First-principles data

BaNb8O14 in Pbam, No. 55, (100) slab, outermost layer 3 O, subsurface O; r2SCAN; outward relaxation of surface O atoms relative to the slab center: -0.19 Å
Pd3Al2 in I4/mmm, No. 139; r2SCAN; reflectance at 450 nm: 38 %; reflectance at 550 nm: 61 %; reflectance at 633 nm: 73 %; reflectance at 650 nm: 75 %
Cs2SiAs2 in Ibam, No. 72; r2SCAN+rVV10; energy above the hull (EAH): 0.0 meV atom⁻¹; energy of cohesion: 3.12 eV/atom; density: 4.22 g/cm3
Ni2MnFe in Pmma, No. 51, 2 + 2 superlattice; PBEsol+DMFT (remark: not the ground state); calculated energy gap: 0.00 eV
monoclinic InNbO4, niobium self-interstitial (Nb_i); DD-RSH-CAM; zero-phonon line (ZPL) for hole capture at q = +4: 3.30 eV; relaxation energy E_rel (hole capture, initial charge +4): 1.38 eV; average vibrational quantum for hole capture by a center of charge +4: 71 meV; lower-bound estimate of the Huang–Rhys parameter S for hole trapping in charge state +4: 19.5; classical energy barrier for hole capture by multiphonon emission at charge +4: 0.67 eV; emission peak energy for radiative hole capture in charge state +4: 1.92 eV
CaRuP in P4/nmm, No. 129; r2SCAN (remark: metallic, and in good metals electrons carry most of the heat); Pugh's ductility index (B/G): 1.43; longitudinal sound velocity: 5.05 km s⁻¹; transverse sound velocity: 3.04 km s⁻¹; Debye sound velocity v_D: 3.36 km s⁻¹; Debye temperature T_D: 379 K; amorphous limit of the lattice thermal conductivity: 0.89 W m-1 K-1
Cd31PoSe24S8 in Cm, No. 8; HSEsol; net spin moment: 0.00 μ_B/atom
LaSc5 in Cm, No. 8; r2SCAN; Fermi-level density of states: 1.06 per eV per atom